According to HSE06 + spin-orbit coupling, p-type carriers in ordered Mg₀.₂₅Cd₀.₇₅Te (I4̄2m, no. 121) has a peak relaxation-time-normalized power factor at 300 K of 6.3 ×10¹⁰ W/(m K² s), a peak relaxation-time-normalized power factor at 600 K of 18 ×10¹⁰ W/(m K² s) and a peak relaxation-time-normalized power factor at 900 K of 34 ×10¹⁰ W/(m K² s).
At the r2SCAN + spin-orbit coupling level, holes in KNO3 (R3m) shows a peak relaxation-time-normalized power factor at 300 K of 10 ×10¹⁰ W/(m K² s), a peak relaxation-time-normalized power factor at 600 K of 19 ×10¹⁰ W/(m K² s) and a peak relaxation-time-normalized power factor at 900 K of 20 ×10¹⁰ W/(m K² s).